Computed values

With rVV10, we obtain for beta-SnSe (Cmcm) a volume of the conventional unit cell (Z = 4) of 225.6 Å³.
Calculations on Ba3SiI2 (Immm) with PET-MAD-S 1.6 (machine-learned potential) yield a cell volume V (Z = 2) of 526.4 Å³.
Calculations on NbW3S5Te3 (P3m1) with rev-vdW-DF2 yield a cell volume (12 atoms) of 249.1 Å³ and a volume per atom of 20.76 Å³.
With rVV10, we obtain for V2TiWS8 (Pmm2, orthorhombic) a conventional cell volume (12 atoms) of 221.7 Å³.
With Stillinger-Weber (force field), we obtain for CdHg2S2Se (R3m, rhombohedral) a cell volume V (hexagonal axes) of 466.9 Å³ and a number of atoms in the cell of 18.
With r²SCAN+D3(BJ), we obtain for GaAlTeSSe (P1) a conventional cell volume of 258.8 Å³ and a number of formula units Z of 2.
With HSE06, we obtain for Ta3Fe (Cmcm, orthorhombic) a volume of the conventional unit cell of 256.8 Å³ and a number of atoms in the cell of 16.
Calculations on SnTe3 (P4/mmm, tetragonal) with r2SCAN yield a volume of the conventional unit cell of 129.5 Å³, a number of atoms in the cell of 4 and a volume per atom of 32.38 Å³.
Calculations on Zn3O4 (Fd-3m, cubic) with SevenNet-0 (machine-learned potential) yield a cell volume V of 626.8 Å³ and a number of atoms in the cell of 56.
Calculations on Co2Si2Ge (P-3m1, trigonal) with SevenNet-0 (machine-learned potential) yield a volume of the unit cell of 64.00 Å³ and a number of formula units Z of 1.
Calculations on Ru (elemental ruthenium) (Fm-3m, cubic) with r2SCAN yield a unit-cell volume of 54.45 Å³ and a number of atoms in the cell of 4.
Calculations on AgInS2 (silver indium disulfide) (Cm, monoclinic) with PBE yield a unit cell volume of 1643 Å³ and a number of atoms in the cell of 32.
Calculations on TaMoO4 (Pm, monoclinic) with rev-vdW-DF2 yield a unit cell volume (Z = 1) of 71.73 Å³.
Calculations on MnSe (manganese monoselenide) (R-3m, rhombohedral) with LDA yield a volume of the unit cell (hexagonal axes, Z = 3) of 108.4 Å³.
With r²SCAN+rVV10, we obtain for BaCaBi3 (Pnna) a unit-cell volume (20 atoms) of 697.4 Å³.
Calculations on LaInZnSn (Pmmm, orthorhombic) with PET-OMAD-S (machine-learned potential) yield a unit cell volume (Z = 1) of 96.92 Å³.
Calculations on Hg4SSeTe2 (I-42m, tetragonal) with BEEF-vdW yield a cell volume V of 543.4 Å³, a number of formula units Z of 2 and a volume per atom of 33.96 Å³.
With PBEsol, we obtain for InGa4Sb3As2 (R3m, rhombohedral) a cell volume V (hexagonal axes) of 819.1 Å³, a number of formula units Z of 3 and a volume per atom of 27.30 Å³.
With r2SCAN, we obtain for ZrAl3-type Pd3Tl (I4/mmm, tetragonal) a cell volume (Z = 4) of 264.3 Å³.
With r2SCAN, we obtain for CsBeVS3 (C2/m, monoclinic) a unit cell volume (24 atoms) of 520.8 Å³.
Calculations on BaSiTe3 (C2/m, monoclinic) with PBEsol yield a volume of the unit cell of 681.8 Å³ and a number of atoms in the cell of 20.
With PBEsol, we obtain for RbLiTeBr4Cl2 (C2, monoclinic) a volume of the conventional unit cell of 604.7 Å³ and a number of formula units Z of 2.
Calculations on SnSiGe4C2 (Pm, monoclinic) with PBEsol yield a unit cell volume of 131.1 Å³, a number of formula units Z of 1 and a volume per atom of 16.39 Å³.
Calculations on AlB3P4 (Imm2, orthorhombic) with PBE+D3(BJ) yield a unit cell volume of 268.9 Å³, a number of atoms in the cell of 16 and a volume per atom of 16.81 Å³.
With PET-OMAD-S (machine-learned potential), we obtain for SrMgAg2Si2 (P-3m1, trigonal) a conventional cell volume (6 atoms) of 120.7 Å³.
Calculations on Ta3Mo2Ni4 (I4/mmm) with r2SCAN yield a unit cell volume (18 atoms) of 253.6 Å³.
With HSEsol, we obtain for TaNi2Al3 (P4/mmm, tetragonal) a unit cell volume of 78.20 Å³ and a number of formula units Z of 1.
With rev-vdW-DF2, we obtain for Hf2TaSe6 (R-3) a cell volume (hexagonal axes, Z = 3) of 636.7 Å³.
Calculations on CeCoGe2 (Cmcm, orthorhombic) with r2SCAN yield a cell volume (16 atoms) of 296.3 Å³.
Calculations on Fe(OH)2 (Cc) with r²SCAN+rVV10 yield a cell volume of 156.2 Å³ and a number of formula units Z of 4.
With PBEsol, we obtain for InGaAs2 (P3m1, trigonal) a unit-cell volume of 305.6 Å³ and a number of atoms in the cell of 12.
With PET-OMAD-S (machine-learned potential), we obtain for Sn4PbGeSe6 (C2/m, monoclinic) a cell volume (Z = 2) of 620.5 Å³.